Calculated properties

CdY$_2$H$_2$ (I4/mmm) by DFT-PBEsol => volume 17 Å³/atom
Au$_5$Cd (F$\bar{4}$3m) by DFT-PBEsol => volume 19 Å³/atom